| compound | space group | functional | remark | result |
|---|---|---|---|---|
| KHf3Bi5 | R3m, No. 160 | r2SCAN+rVV10 | - | total spin moment 0.00 μB/formula unit |
| Lu2Pt3Si5 | Ibam, No. 72 | r2SCAN | - | total spin moment 0.00 μB/formula unit |
| NdFeO3 | R-3c, No. 167 | r2SCAN | 4f moments left out | net moment 0.00 μB per formula unit |
| KLuSe2 | R-3m, No. 166 | r2SCAN | - | magnetic moment 0.00 μB per formula unit |
| CdZnSeS | R3m, No. 160 | r2SCAN | - | net moment per formula unit 0.00 μB |
| Fr2PdP | Amm2, No. 38 | r2SCAN+rVV10 | - | total magnetic moment 0.00 μB/formula unit |
| MgAlGe | P4/nmm | r2SCAN | - | net moment 0.00 μB per formula unit |
| Mo2O3 | R-3c, No. 167 | r2SCANh | - | total spin moment 0.00 μB per formula unit |
| CrVO4 | Pmn21 | r2SCAN+U | - | net moment 3.0 μB per formula unit |
| MgMo2Se7 | P-3m1 | r2SCAN+rVV10 | the magnetic order is undecided | total magnetic moment 0.43 μB/formula unit |
| Co5InGa4 | P4/mmm, No. 123 | r2SCAN | - | magnetic moment per formula unit 0.03 μB |
| MgZnAs2 | P2_12_12_1, No. 19 | r2SCAN | - | net moment 0.00 μB per formula unit |
| Cu6TaVS8 | P-4m2, No. 115 | r2SCAN | - | net moment 0.00 μB/formula unit |
| Mn2PbO4 | Ama2 | PBE+U | other calculations of this phase find no net moment | net magnetic moment per formula unit 8.00 μB |
| HBO2 | P21/c | r2SCAN | - | magnetic moment 0.00 μB per formula unit |
| LiIr | P-6m2, No. 187 | r2SCAN+rVV10 | - | total spin moment 0.00 μB/formula unit |